{"compound": "rhombohedral Sc12Ga3SbO24", "space_group": "R3", "method": "HSE06", "calculated band gap with SOC [eV]": 3.82, "ρ [g/cm^3]": 4.47, "energy above the convex hull of competing phases [meV atom⁻¹]": 60}